Compound	Symmetry	Theory	Remark	Result
C34H24N6O10Zn2	P-1	r2SCAN+rVV10	-	stiffness coefficient c11 17.4 GPa; stiffness coefficient c12 15.0 GPa; stiffness coefficient c13 15.7 GPa; stiffness coefficient c22 23.1 GPa; stiffness coefficient c23 22.8 GPa; stiffness coefficient c33 49.1 GPa
MgTiTa	P4/nmm	r2SCAN	-	stiffness coefficient c11 150 GPa; stiffness coefficient c12 61.1 GPa; stiffness coefficient c13 67.7 GPa; stiffness coefficient c33 89.7 GPa; stiffness coefficient c44 71.0 GPa; stiffness coefficient c66 59.7 GPa
SrAlH5 (strontium aluminum hydride)	Pbcm	r2SCAN	-	stiffness coefficient c11 64.1 GPa; stiffness coefficient c12 21.9 GPa; stiffness coefficient c13 33.8 GPa; stiffness coefficient c22 121 GPa; stiffness coefficient c23 10.9 GPa; stiffness coefficient c33 91.1 GPa
Mg3Ni2Si4 (magnesium nickel silicide)	C2/m	r2SCAN	-	stiffness coefficient c46 -13.1 GPa
Sc2CrZrS6 (scandium chromium zirconium sulfide)	R3	r2SCAN	-	stiffness coefficient c15 -9.6 GPa
Ca2MgO6Te	C2/m	r2SCAN	-	stiffness coefficient c46 -1.1 GPa
SrTe2 (strontium telluride)	Pnma	r2SCAN+rVV10	-	stiffness coefficient c11 65.5 GPa; stiffness coefficient c12 33.3 GPa; stiffness coefficient c13 23.3 GPa; stiffness coefficient c22 73.1 GPa; stiffness coefficient c23 22.0 GPa; stiffness coefficient c33 67.0 GPa
Ba-Sr-Au compound BaSr2Au4	Immm	r2SCAN	-	stiffness coefficient c44 20.6 GPa; stiffness coefficient c55 15.7 GPa; stiffness coefficient c66 27.6 GPa
C12H10B2N2O2	P21/c	r2SCAN+rVV10	-	stiffness coefficient c46 3.8 GPa
CrTe2 (chromium telluride)	Cmce	r2SCAN+rVV10	elastically unstable	stiffness coefficient c11 75.5 GPa; stiffness coefficient c12 26.5 GPa; stiffness coefficient c13 28.0 GPa; stiffness coefficient c22 63.2 GPa; stiffness coefficient c23 24.6 GPa; stiffness coefficient c33 45.4 GPa
Er-Ni-In compound Er2Ni2In	Cmmm	r2SCAN	-	stiffness coefficient c44 46.5 GPa; stiffness coefficient c55 54.3 GPa; stiffness coefficient c66 61.8 GPa
Sr3Ga2Sn2	Immm	r2SCAN	-	stiffness coefficient c44 20.7 GPa; stiffness coefficient c55 27.9 GPa; stiffness coefficient c66 33.2 GPa
CsF7Sb2	C2/c	r2SCAN	-	stiffness coefficient c11 41.5 GPa; stiffness coefficient c12 13.8 GPa; stiffness coefficient c13 12.1 GPa; stiffness coefficient c22 31.3 GPa; stiffness coefficient c23 9.8 GPa; stiffness coefficient c33 24.7 GPa
La-Sc-Ir-Ga compound La2ScIr4Ga3	P-4m2	r2SCAN	-	stiffness coefficient c11 185 GPa; stiffness coefficient c12 92.6 GPa; stiffness coefficient c13 112 GPa; stiffness coefficient c33 189 GPa; stiffness coefficient c44 21.5 GPa; stiffness coefficient c66 51.6 GPa
AgO4Se	C2/c	r2SCAN	-	stiffness coefficient c44 12.8 GPa; stiffness coefficient c55 31.7 GPa; stiffness coefficient c66 15.4 GPa; stiffness coefficient c15 -17.7 GPa; stiffness coefficient c25 7.4 GPa; stiffness coefficient c35 -6.8 GPa
C10H13NaO9	P-1	r2SCAN+rVV10	-	stiffness coefficient c44 1.2 GPa; stiffness coefficient c55 11.1 GPa; stiffness coefficient c66 15.5 GPa; stiffness coefficient c14 0.5 GPa; stiffness coefficient c15 3.2 GPa; stiffness coefficient c16 -11.5 GPa